DFT results

BrCaPSr in R3m by rev-vdW-DF2 => unit cell volume (hexagonal axes) 346.3 Å³, number of atoms in the cell 12
AuFeTe2 in P-3m1 by DFT (PBEsol) (remark: doubtful) => unit cell volume 81.82 Å³, number of atoms in the cell 4, volume per atom 20.45 Å³